DFT results

Calculations on manganese selenide in P-3m1 (+2% biaxial strain in (0001), no Poisson relaxation) with mTASK yield a net moment of 0.0 μB/atom.